First-principles data

- K$_2$RuONCl$_5$ [Pnma]: r²SCAN shear modulus 6.5 GPa, Young's modulus 17.1 GPa, Poisson's ratio σ 0.32, density 2.68 g/cm3, K 14.9 GPa, universal anisotropic index 0.54
- OsSi(100) on trigonal SiO$_2$(01$\bar{1}$1), coincidence cell 3: r2SCAN+rVV10 ideal work of separation 1.28 J m-2, shortest nearest-neighbour distance across the interface 1.73 Å, interface dipole Δ -0.481 eV
- Au$_4$Cu$_2$Zn$_3$ (001) [C2/m], 11.8 Å thick film: PBEsol E$_{surf}$ 1.02 J m-2
- CrMo$_2$Te$_4$Se$_2$ [R3m]: r2SCAN+rVV10 Drude plasma frequency 1.41 eV, rms electron group velocity at E$_F$ 2.77 ×10⁵ m/s, resistivity–mean free path product (ρλ) 74.3 ×10⁻¹⁶ Ω m², minimum plasma energy ħω_p 0.22 eV, maximum plasma frequency 1.72 eV, ρ$_{0λ}$ along the best axis 50.0 ×10⁻¹⁶ Ω m²